Calculated properties

Li₂BaSiTe₄ (I4̄2m) by strained cells' stresses (r2SCAN) -> longitudinal modulus, as AMSET was given it 48 GPa
BaSrNb₄O₁₂ (P2/m), biaxial ε∥ = -2.4%, (100) plane by DSH -> calculated smallest direct gap 5.735 eV [lab value: unstrained Ba0.5Sr0.5Nb2O6 (alloy, P4bm): smallest direct gap = 4.4 eV (photoelectrolysis quantum efficiency)]
RbPu2Cl7 (Cmmm) by r2SCAN+rVV10 -> nearest neighbours (Pu–Cl) 2.70 Å, nearest neighbours (Rb–Cl) 3.67 Å
Fm-3m CsF(100) on P63/mmc WSe2(0001) by r2SCAN+rVV10 -> work of separation 0.249 J/m², shortest distance across 3.77 Å, interface dipole -0.114 eV